First-principles data

crystal  space group  functional  result
C7H6N4Se  P-1  r2SCAN+D4  volume of the unit cell 396.2 Å³; number of formula units Z 2; volume per atom 11.00 Å³
GaAuMg  F-43m  optB88-vdW  volume of the unit cell (Z = 4) 244.9 Å³